Computed values

V4Mn3Ni in Pmmm by DFT (r2SCAN) -> states at the Fermi level per eV per atom of its element (V 3d) 0.65, states at the Fermi level per eV per atom of its element (Mn 3d) 0.43, states at the Fermi level per eV per atom of its element (Ni 3d) 0.59
VP4 in C2/c, at 300 K by DFT (r2SCAN) -> lattice thermal conductivity (a) 35 W/(m K), lattice thermal conductivity (b) 17 W/(m K), lattice thermal conductivity (c) 23 W/(m K)
C4H4AlI3N2 in P-1, cell parameters taken from C4H4GaI3N2 by HSE06+D3(BJ) (remark: doubtful) -> hole mass (harmonic mean over directions) 2.072 m_e
AlTe in R-3m by vdW-DF2 -> lowest optical phonon at the zone centre (negative if imaginary) 49.55 cm⁻¹